Computed values

1. SnPbGe3Si (Cc): SevenNet-0 (machine-learned potential) cell volume per atom 28.3 Å3/atom